Simulation summary

Ti₂RhAl₃ (Pmm2) by MACE-MPA-0 (machine-learned potential) -> volume of the unit cell 184.7 Å³, number of atoms in the cell 12, volume per atom 15.39 Å³
PtAgCu₂ (I4̄m2) by PBE -> unit cell volume 115.2 Å³, number of formula units Z 2
In₄Ga₃P₅Bi₂ (R3m) by PET-MAD-S 1.6 (machine-learned potential) -> unit cell volume (hexagonal axes) 916.3 Å³, number of atoms in the cell 42
YNiPdSn (F-43m) by r2SCAN -> unit cell volume (16 atoms) 289.3 Å³